| Compound | Space group | Functional | E(VB) − E(VB−1) [eV] |
|---|---|---|---|
| SnMgGe2O6 | C2/c, monoclinic | r²SCAN | 0.52 |
| In3AsTe3 | Cm | r2SCAN+rVV10 | 0.63 |
| Pr2H2I3Br | P3m1 | r2SCAN+rVV10 | 0.16 |
| C2H2CdClN3 | C2/c, monoclinic | r2SCAN+rVV10 | 0.01 |
| Ca10Si3O12(SO4)3F2 | P-6 | r²SCAN | 0.22 |
| SnAg3P7 | P21/m, monoclinic | r²SCAN | 0.02 |
| HgGeWO6 | P312, trigonal | r²SCAN | 0.49 |
| SnAg2K2Se4 | P2/c, monoclinic | r2SCAN+rVV10 | 0.00 |